DFT results

At the r²SCAN level, Al2GeI8 (C2/m, No. 12) shows an electron effective mass in the lightest direction of 0.46 m₀, a maximum directional electron effective mass of 1.27 m₀, an electron effective mass for density of states calculations of 1.24 m₀, a vertical energy gap from the conduction band edge to the next band up of 0.27 eV, a smallest vertical gap to the next band up among states near the conduction band edge of 0.12 eV and a hole effective mass in the lightest direction of 1.75 m₀.
At the r²SCAN level, AuI (gold(I) iodide) (Cmme, No. 67) shows an electron effective mass in the lightest direction of 0.37 m₀, a maximum directional electron effective mass of 1.13 m₀, an electron effective mass for density of states calculations of 1.51 m₀, a vertical energy gap from the conduction band edge to the next band up of 0.06 eV, a smallest vertical gap to the next band up among states near the conduction band edge of 0.00 eV and a hole effective mass in the lightest direction of 0.25 m₀.
At the r²SCAN level, NaCdSb (Pnma, No. 62) shows an electron effective mass in the lightest direction of 0.10 m₀, a maximum directional electron effective mass of 2.83 m₀, an electron effective mass for density of states calculations of 0.32 m₀, a vertical energy gap from the conduction band edge to the next band up of 0.08 eV, a smallest vertical gap to the next band up among states near the conduction band edge of 0.07 eV and a hole effective mass in the lightest direction of 0.33 m₀.
At the r²SCAN level, NaMnBi (P4/nmm, No. 129) shows an electron effective mass in the lightest direction of 1.08 m₀, a maximum directional electron effective mass of 1.09 m₀, an electron effective mass for density of states calculations of 2.14 m₀, a vertical energy gap from the conduction band edge to the next band up of 0.00 eV, a smallest vertical gap to the next band up among states near the conduction band edge of 0.00 eV and a hole effective mass in the lightest direction of 0.34 m₀.
At the a calculation of effective masses (r2SCAN on HSE06+D3's structure, without spin-orbit coupling) level, ZrICl (P21/m, No. 11) shows an electron effective mass in the lightest direction of 0.37 m₀, a maximum directional electron effective mass of 8.66 m₀, an electron effective mass for density of states calculations of 2.64 m₀, a vertical energy gap from the conduction band edge to the next band up of 1.41 eV, a smallest vertical gap to the next band up among states near the conduction band edge of 1.12 eV and a direction-averaged hole mass of 0.86 m₀.
At the r²SCAN level, BaZnSnS4 (I-4) shows an electron effective mass in the lightest direction of 0.50 m₀, a maximum directional electron effective mass of 0.60 m₀, an electron effective mass for density of states calculations of 0.49 m₀, a vertical energy gap from the conduction band edge to the next band up of 1.58 eV, a smallest vertical gap to the next band up among states near the conduction band edge of 1.43 eV and a hole effective mass in the lightest direction of 1.57 m₀.
According to r²SCAN, NaAlSnS4 (I-4, No. 82) has an electron effective mass in the lightest direction of 0.53 m₀, a maximum directional electron effective mass of 0.66 m₀, an electron effective mass for density of states calculations of 0.53 m₀, a vertical energy gap from the conduction band edge to the next band up of 1.22 eV, a smallest vertical gap to the next band up among states near the conduction band edge of 1.19 eV and an energy separation between the CBM and the opposite-spin conduction band edge of 0.00 eV.
According to r²SCAN, SrCu2GeS4 (I222, No. 23) has an electron effective mass in the lightest direction of 0.38 m₀, a maximum directional electron effective mass of 0.60 m₀, an electron effective mass for density of states calculations of 0.45 m₀, a vertical energy gap from the conduction band edge to the next band up of 1.74 eV, a smallest vertical gap to the next band up among states near the conduction band edge of 1.67 eV and a hole effective mass in the lightest direction of 0.39 m₀.
According to r²SCAN, NaCr5Se8 (C2/m, No. 12) has an electron effective mass in the lightest direction of 0.66 m₀, a maximum directional electron effective mass of 2.16 m₀, an electron effective mass for density of states calculations of 1.30 m₀, a vertical energy gap from the conduction band edge to the next band up of 0.51 eV, a smallest vertical gap to the next band up among states near the conduction band edge of 0.11 eV and a hole effective mass in the lightest direction of 0.75 m₀.
At the r²SCAN level, ReAlSi (Cmcm, No. 63) shows an electron effective mass in the lightest direction of 0.27 m₀, a maximum directional electron effective mass of 0.83 m₀, an electron effective mass for density of states calculations of 1.62 m₀, a vertical energy gap from the conduction band edge to the next band up of 1.47 eV, a smallest vertical gap to the next band up among states near the conduction band edge of 0.00 eV and a hole effective mass in the lightest direction of 0.21 m₀.
At the r²SCAN level, AgRhS2 (R-3m, No. 166) shows an electron effective mass in the lightest direction of 0.28 m₀, a maximum directional electron effective mass of 0.34 m₀, an electron effective mass for density of states calculations of 1.07 m₀, a vertical energy gap from the conduction band edge to the next band up of 2.13 eV, a smallest vertical gap to the next band up among states near the conduction band edge of 1.91 eV and a hole effective mass in the lightest direction of 0.90 m₀.
At the r²SCAN level, Sn2GeS4 (Cc) shows an electron effective mass in the lightest direction of 1.22 m₀, a maximum directional electron effective mass of 2.67 m₀, an electron effective mass for density of states calculations of 2.51 m₀, a vertical energy gap from the conduction band edge to the next band up of 0.84 eV, a smallest vertical gap to the next band up among states near the conduction band edge of 0.35 eV and a hole effective mass in the lightest direction of 0.61 m₀.
At the r2SCAN+rVV10 level, Ba2MnCd3As4 (P21/m, No. 11) shows an electron effective mass in the lightest direction of 0.64 m₀, a maximum directional electron effective mass of 1.39 m₀, an electron effective mass for density of states calculations of 1.65 m₀, a vertical energy gap from the conduction band edge to the next band up of 0.02 eV, a smallest vertical gap to the next band up among states near the conduction band edge of 0.00 eV and an energy separation between the CBM and the opposite-spin conduction band edge of 0.00 eV.
At the GGA-PBE level, LiGa2SbO6 (R3, No. 146) shows an electron effective mass in the lightest direction of 0.30 m₀, a maximum directional electron effective mass of 0.31 m₀, an electron effective mass for density of states calculations of 0.30 m₀, a vertical energy gap from the conduction band edge to the next band up of 3.93 eV, a smallest vertical gap to the next band up among states near the conduction band edge of 3.82 eV and a hole effective mass in the lightest direction of 2.61 m₀.